When NiPbO3 (space group R-3) is calculated with DFT-PBEsol, the stiffness matrix element C33 is 12.77 GPa, the stiffness matrix element C44 is 11.42 GPa, the VRH Poisson's ratio is 0.225, the vL (polycrystal) is 2.913 km/s, the polycrystalline transverse sound velocity is 1.735 km/s and the Debye temperature (elastic) is 234.1 K.